trigonal Sn2VMo2Te10 (P-3m1) | rVV10 | cell volume: 434.2 Å³ | number of atoms in the cell: 15
monoclinic BiSbTe3 (P21/m) | DFT-LDA | cell volume: 323.7 Å³ | number of formula units Z: 2
tetragonal BaCuPTe4 (I-4) | DFT (r2SCAN) | cell volume (14 atoms): 516.3 Å³ | volume per atom: 36.88 Å³
tetragonal BaMgAg2Al (I-4m2) | DFT (r2SCAN) | cell volume (10 atoms): 249.9 Å³
triclinic Hg3AsPCl2 (P1) | HSE06+D3 | cell volume (Z = 1): 200.9 Å³
orthorhombic Mo2BC (Cmcm) | DFT (r2SCAN) | cell volume (Z = 4): 165.3 Å³
hexagonal SrMgGa4 (P6/mmm) | DFT (r2SCAN) | cell volume: 128.1 Å³ | number of atoms in the cell: 6
GeSiO4 (Cmmm) | r²SCAN+D3(BJ) | cell volume: 101.6 Å³ | number of formula units Z: 2 | volume per atom: 8.465 Å³
rhombohedral TiSiC2 (R3m) | MACE-MPA-0 (machine-learned potential) | cell volume (hexagonal axes, 12 atoms): 141.4 Å³
hexagonal AgGaAl6 (P-6m2) | DFT (r2SCAN) | cell volume (Z = 1): 129.9 Å³
tetragonal La2TiFeO6 (P4/mmm) | DFT (PBEsol) | cell volume: 114.4 Å³ | number of atoms in the cell: 10
SrAgBiSe3 (P21/m) | DFT (r2SCAN) | cell volume (Z = 2): 331.1 Å³
rhombohedral SrZr(BO3)2 (R-3) | DFT (r2SCAN) | cell volume (hexagonal axes, Z = 3): 367.5 Å³ | volume per atom: 12.25 Å³
tetragonal BaZn2GeAs (I4mm) | DFT (PBEsol) | cell volume: 215.3 Å³ | number of atoms in the cell: 10
monoclinic SiO (C2) | DFT (r2SCAN) | cell volume (160 atoms): 2381 Å³ | volume per atom: 14.88 Å³
hexagonal TiBeB (P-6m2) | DFT (r2SCAN) | cell volume: 29.13 Å³ | number of atoms in the cell: 3